{"formula": "Y3ZnCu2", "sg": "P4/mmm, No. 123", "xc": "PET-MAD-S 1.6 (machine-learned potential)", "conventional cell volume [Å³]": 128.4, "number of atoms in the cell": 6, "volume per atom [Å³]": 21.40}
{"formula": "CsBa2LaPt2Zn2C12", "sg": "P-3m1", "xc": "r2SCAN", "conventional cell volume (20 atoms) [Å³]": 325.0, "volume per atom [Å³]": 16.25}
{"formula": "BaTiW29Al4Ge2B32", "sg": "Cm", "xc": "r2SCAN", "conventional cell volume [Å³]": 1554, "number of atoms in the cell": 138, "volume per atom [Å³]": 11.26}
{"formula": "In3SnBi", "sg": "C2/m, No. 12", "xc": "r²SCAN+rVV10", "conventional cell volume [Å³]": 562.4, "number of atoms in the cell": 20}
{"formula": "Cu4Zn3", "sg": "C2/m, No. 12", "xc": "PBEsol", "conventional cell volume [Å³]": 170.2, "number of formula units Z": 2, "volume per atom [Å³]": 12.16}
{"formula": "LaIrZn", "sg": "P-6m2, No. 187", "xc": "r2SCAN", "conventional cell volume (3 atoms) [Å³]": 65.94}
{"formula": "Na3Ba3P2Sb", "sg": "P-62m, No. 189", "xc": "PBEsol", "conventional cell volume (9 atoms) [Å³]": 264.6}
{"formula": "Y4Ge2SeS", "sg": "R3m, No. 160", "xc": "PBEsol", "conventional cell volume (hexagonal axes, 48 atoms) [Å³]": 1143}
{"formula": "cubic Laves phase YAl2", "xc": "PBEsol", "conventional cell volume (Z = 8) [Å³]": 475.5, "volume per atom [Å³]": 19.81}
{"formula": "Ca12MgAg5", "sg": "Immm, No. 71", "xc": "r2SCAN", "conventional cell volume (Z = 2) [Å³]": 1154, "volume per atom [Å³]": 32.06}
{"formula": "D023 ZrAl3", "sg": "I4/mmm", "xc": "PBEsol", "conventional cell volume [Å³]": 272.4, "number of formula units Z": 4}
{"formula": "V2Ir3Sn", "sg": "P4/mmm, No. 123", "xc": "HSE06", "conventional cell volume (Z = 1) [Å³]": 87.11, "volume per atom [Å³]": 14.52}
{"formula": "CaS2O6", "sg": "R3, No. 146", "xc": "SevenNet-l3i5+D3(BJ) (machine-learned potential)", "conventional cell volume (hexagonal axes) [Å³]": 451.0, "number of formula units Z": 3}
{"formula": "GaScNAs", "sg": "P3m1, No. 156", "xc": "PBE", "conventional cell volume (4 atoms) [Å³]": 73.98, "volume per atom [Å³]": 18.50}
{"formula": "La4SbTe3", "sg": "Cmmm, No. 65", "xc": "PET-MAD-S 1.6 (machine-learned potential)", "conventional cell volume (16 atoms) [Å³]": 546.5}
{"formula": "YAg2", "sg": "I4/mmm, No. 139", "xc": "PET-OMAD-S (machine-learned potential)", "conventional cell volume [Å³]": 122.8, "number of formula units Z": 2}
{"formula": "Bi3Ge6WO18", "sg": "P1, No. 1", "xc": "r2SCAN", "conventional cell volume [Å³]": 435.4, "number of formula units Z": 1}
{"formula": "ScZr4Sn", "sg": "Cmmm, No. 65", "xc": "PBEsol", "conventional cell volume [Å³]": 263.4, "number of formula units Z": 2}
{"formula": "NaMnHS", "sg": "Cc", "xc": "r²SCAN+rVV10", "conventional cell volume [Å³]": 267.0, "number of formula units Z": 4}
{"formula": "Zn2Ga2O5", "sg": "C2/m, No. 12", "xc": "r2SCAN", "conventional cell volume (Z = 16) [Å³]": 1466, "volume per atom [Å³]": 10.18}
{"formula": "In4AsP3", "sg": "Amm2", "xc": "HSE06", "conventional cell volume [Å³]": 421.8, "number of atoms in the cell": 16, "volume per atom [Å³]": 26.36}
{"formula": "CaLa2In3", "sg": "P-3m1, No. 164", "xc": "r2SCAN", "conventional cell volume [Å³]": 362.9, "number of atoms in the cell": 12, "volume per atom [Å³]": 30.24}
{"formula": "CdPo", "sg": "F-43m", "xc": "r2SCAN", "conventional cell volume [Å³]": 307.8, "number of formula units Z": 4, "volume per atom [Å³]": 38.48}
{"formula": "Ba3Lu2Se6", "sg": "I4/mmm, No. 139", "xc": "LDA", "conventional cell volume (Z = 2) [Å³]": 678.9}